crystal, symmetry, system, method, energy of cleavage [J/m²]
Sb2Te3, R-3m, "sheet, 3 layers", PBE+D3(BJ), 0.5